[DFT-LDA] CaZnAgGa in F-43m: unit-cell volume = 286.3 Å³, number of atoms in the cell = 16
[HSE] tetragonal Pd4Zn2InSn in No. 123: unit-cell volume (8 atoms) = 127.6 Å³
[r²SCAN] monoclinic Ba3Si3ON5Cl in No. 9: unit-cell volume (Z = 4) = 867.9 Å³
[MACE-MPA-0 (machine-learned potential)] rhombohedral Ga2Al2N3As in No. 160: unit-cell volume (hexagonal axes) = 322.0 Å³, number of formula units Z = 3
[MACE-MPA-0 (machine-learned potential)] WTi3O8 in C222: unit-cell volume = 294.8 Å³, number of formula units Z = 2
[r²SCAN] monoclinic BaSr3Ag4 in No. 6: unit-cell volume = 261.5 Å³, number of formula units Z = 1
[PET-OMAD-S (machine-learned potential)] trigonal NbSi7C8 in No. 156: unit-cell volume = 172.8 Å³, number of atoms in the cell = 16, volume per atom = 10.80 Å³
[r²SCAN] Hg6Zn3Cd3Se4Te8 in C2: unit-cell volume = 1507 Å³, number of formula units Z = 2, volume per atom = 31.40 Å³
[r²SCAN] tetragonal BaIr2B2 in No. 139: unit-cell volume (10 atoms) = 178.1 Å³
[GGA-PBEsol] cubic TaCu3 in No. 225: unit-cell volume = 207.6 Å³, number of formula units Z = 4
[GGA-PBEsol] tetragonal Ca4IrRhAg2N2 in No. 139: unit-cell volume (20 atoms) = 373.8 Å³, volume per atom = 18.69 Å³
[PET-OMat-S (machine-learned potential)] orthorhombic Al7P3Sb4 in No. 44: unit-cell volume = 723.6 Å³, number of atoms in the cell = 28
[r²SCAN] LaSeS in P21/c: unit-cell volume (12 atoms) = 295.2 Å³
[PET-OMat-S (machine-learned potential)] monoclinic Sr2Zn2InGa5 in No. 5: unit-cell volume (20 atoms) = 446.4 Å³, volume per atom = 22.32 Å³
[r2SCAN+SOC] ZrTaGa in Imma: unit-cell volume (Z = 4) = 225.1 Å³
[GGA-PBEsol] orthorhombic LaTlS2 in No. 74: unit-cell volume (32 atoms) = 865.1 Å³
[r²SCAN] monoclinic PtAu2O5 in No. 14: unit-cell volume = 398.7 Å³, number of formula units Z = 4
[r²SCAN] tetragonal Sn3Ge5 in No. 121: unit-cell volume (16 atoms) = 353.6 Å³
[GGA-PBEsol] chalcopyrite cadmium germanium phosphide: unit-cell volume (16 atoms) = 353.9 Å³
[rev-vdW-DF2] orthorhombic W2TiMoTe8 in No. 25: unit-cell volume (12 atoms) = 311.6 Å³, volume per atom = 25.97 Å³
[r2SCAN+rVV10] rhombohedral In4TeSe3 in No. 166: unit-cell volume (hexagonal axes) = 1502 Å³, number of atoms in the cell = 48
[SevenNet-0 (machine-learned potential)] rhombohedral Pd2Cu3Ni2 in No. 160: unit-cell volume (hexagonal axes, 21 atoms) = 268.5 Å³
[optB86b-vdW] orthorhombic Au3Al in No. 71: unit-cell volume = 135.3 Å³, number of formula units Z = 2, volume per atom = 16.91 Å³
[r²SCAN] rhombohedral Pt3B2 in No. 167: unit-cell volume (hexagonal axes) = 368.5 Å³, number of atoms in the cell = 30